First-principles data

compound, space group, method, result
Sc₂Pt, "P6̄2m, #189", DFT (r2SCAN), imaginary dielectric function ε_2 (interband only) at 3 eV 10; imaginary dielectric function ε_2 (interband only) at 5 eV 11
Pd₃Zn₅, "Fmmm, #69", DFT (r2SCAN), imaginary dielectric function ε_2 (interband only) at 3 eV 9.3; imaginary dielectric function ε_2 (interband only) at 5 eV 6.9
Au₃Sn₂Si, "C2/c, #15", DFT (r2SCAN), imaginary dielectric function ε_2 (interband only) at 3 eV 11; imaginary dielectric function ε_2 (interband only) at 5 eV 5.2
Nb₅Ga₂Ge, "I4/mcm, #140", DFT (r2SCAN), imaginary dielectric function ε_2 (interband only) at 0.5 eV 74; imaginary dielectric function ε_2 (interband only) at 0.75 eV 45; imaginary dielectric function ε_2 (interband only) at 1 eV 39; imaginary dielectric function ε_2 (interband only) at 1.25 eV 31; imaginary dielectric function ε_2 (interband only) at 1.5 eV 26; imaginary dielectric function ε_2 (interband only) at 2 eV 25
Y₃CuAu₂Cd₂In, "Amm2, #38", DFT (r2SCAN), imaginary dielectric function ε_2 (interband only) at 3 eV 11; imaginary dielectric function ε_2 (interband only) at 5 eV 6.9
o-Ni₄B₃, -, DFT (r2SCAN), imaginary dielectric function ε_2 (interband only) at 0.5 eV 60; imaginary dielectric function ε_2 (interband only) at 0.75 eV 36; imaginary dielectric function ε_2 (interband only) at 1 eV 36; imaginary dielectric function ε_2 (interband only) at 1.25 eV 39; imaginary dielectric function ε_2 (interband only) at 1.5 eV 30; imaginary dielectric function ε_2 (interband only) at 2 eV 25
Y3Co3Si7, Amm2, DFT (r2SCAN), imaginary dielectric function ε_2 (interband only) at 0.5 eV 57; imaginary dielectric function ε_2 (interband only) at 0.75 eV 39; imaginary dielectric function ε_2 (interband only) at 1 eV 31; imaginary dielectric function ε_2 (interband only) at 1.25 eV 26; imaginary dielectric function ε_2 (interband only) at 1.5 eV 24; imaginary dielectric function ε_2 (interband only) at 2 eV 19
ZrRuGa, "P6̄2m, #189", DFT (r2SCAN), imaginary dielectric function ε_2 (interband only) at 0.5 eV 58; imaginary dielectric function ε_2 (interband only) at 0.75 eV 33; imaginary dielectric function ε_2 (interband only) at 1 eV 36; imaginary dielectric function ε_2 (interband only) at 1.25 eV 29; imaginary dielectric function ε_2 (interband only) at 1.5 eV 21; imaginary dielectric function ε_2 (interband only) at 2 eV 16
CoIrAl₂, "P4/mmm, #123", DFT (r2SCAN), imaginary dielectric function ε_2 (interband only) at 0.5 eV 50; imaginary dielectric function ε_2 (interband only) at 0.75 eV 31; imaginary dielectric function ε_2 (interband only) at 1 eV 19; imaginary dielectric function ε_2 (interband only) at 1.25 eV 16; imaginary dielectric function ε_2 (interband only) at 1.5 eV 16; imaginary dielectric function ε_2 (interband only) at 2 eV 15
SrSc4Ni5, P4/mmm, DFT (r2SCAN), imaginary dielectric function ε_2 (interband only) at 0.5 eV 57; imaginary dielectric function ε_2 (interband only) at 0.75 eV 53; imaginary dielectric function ε_2 (interband only) at 1 eV 30; imaginary dielectric function ε_2 (interband only) at 1.25 eV 14; imaginary dielectric function ε_2 (interband only) at 1.5 eV 11; imaginary dielectric function ε_2 (interband only) at 2 eV 8.1
La₂Ni₃RuGa₄, "P4̄m2, #115", DFT (r2SCAN), imaginary dielectric function ε_2 (interband only) at 3 eV 12; imaginary dielectric function ε_2 (interband only) at 5 eV 6.6
Ca3Ni4Zn4, I-43m, DFT (r2SCAN), imaginary dielectric function ε_2 (interband only) at 3 eV 8.2; imaginary dielectric function ε_2 (interband only) at 5 eV 4.6
TiSn₂, "Fddd, #70", DFT (r2SCAN), imaginary dielectric function ε_2 (interband only) at 3 eV 16; imaginary dielectric function ε_2 (interband only) at 5 eV 11
Chevrel-phase SrMo₆S₈, -, DFT (r2SCAN), imaginary dielectric function ε_2 (interband only) at 3 eV 13; imaginary dielectric function ε_2 (interband only) at 5 eV 11
Hf₄Ir₃Cu, "I4/mmm, #139", DFT (r2SCAN), imaginary dielectric function ε_2 (interband only) at 3 eV 8.2; imaginary dielectric function ε_2 (interband only) at 5 eV 15
Ni₆IrZn, "P4/mmm, #123", DFT (r2SCAN), imaginary dielectric function ε_2 (interband only) at 0.5 eV 64; imaginary dielectric function ε_2 (interband only) at 0.75 eV 60; imaginary dielectric function ε_2 (interband only) at 1 eV 69; imaginary dielectric function ε_2 (interband only) at 1.25 eV 49; imaginary dielectric function ε_2 (interband only) at 1.5 eV 37; imaginary dielectric function ε_2 (interband only) at 2 eV 25
Ca₂Pd₃CuSi₄, "P4̄m2, #115", DFT (r2SCAN), imaginary dielectric function ε_2 (interband only) at 0.5 eV 69; imaginary dielectric function ε_2 (interband only) at 0.75 eV 46; imaginary dielectric function ε_2 (interband only) at 1 eV 30; imaginary dielectric function ε_2 (interband only) at 1.25 eV 24; imaginary dielectric function ε_2 (interband only) at 1.5 eV 16; imaginary dielectric function ε_2 (interband only) at 2 eV 10
Ti₂Ta₂C₃, "C2/m, #12", DFT (r2SCAN), imaginary dielectric function ε_2 (interband only) at 0.5 eV 61; imaginary dielectric function ε_2 (interband only) at 0.75 eV 46; imaginary dielectric function ε_2 (interband only) at 1 eV 34; imaginary dielectric function ε_2 (interband only) at 1.25 eV 27; imaginary dielectric function ε_2 (interband only) at 1.5 eV 23; imaginary dielectric function ε_2 (interband only) at 2 eV 17
Hf₄InGeC₂, "P6̄m2, #187", DFT (r2SCAN), imaginary dielectric function ε_2 (interband only) at 0.5 eV 29; imaginary dielectric function ε_2 (interband only) at 0.75 eV 24; imaginary dielectric function ε_2 (interband only) at 1 eV 30; imaginary dielectric function ε_2 (interband only) at 1.25 eV 28; imaginary dielectric function ε_2 (interband only) at 1.5 eV 24; imaginary dielectric function ε_2 (interband only) at 2 eV 16
Y₄NiIn, "F4̄3m, #216", DFT (r2SCAN), imaginary dielectric function ε_2 (interband only) at 3 eV 11; imaginary dielectric function ε_2 (interband only) at 5 eV 6.5
Sm₂Zn₁₇, "R3̄m, #166", DFT (r2SCAN), imaginary dielectric function ε_2 (interband only) at 3 eV 23; imaginary dielectric function ε_2 (interband only) at 5 eV 5.5
NiZn₂, "P4/mmm, #123", DFT (r2SCAN), imaginary dielectric function ε_2 (interband only) at 3 eV 12; imaginary dielectric function ε_2 (interband only) at 5 eV 5.5
K3Cu2Br7, I4/mmm, r2SCAN+U+rVV10, imaginary dielectric function ε_2 (interband only) at 3 eV 0.03; imaginary dielectric function ε_2 (interband only) at 5 eV 0.50
D019 Fe₃Ge, "P6₃/mmc, #194", DFT (r2SCAN), imaginary dielectric function ε_2 (interband only) at 0.5 eV 73; imaginary dielectric function ε_2 (interband only) at 0.75 eV 40; imaginary dielectric function ε_2 (interband only) at 1 eV 32; imaginary dielectric function ε_2 (interband only) at 1.25 eV 19; imaginary dielectric function ε_2 (interband only) at 1.5 eV 19; imaginary dielectric function ε_2 (interband only) at 2 eV 21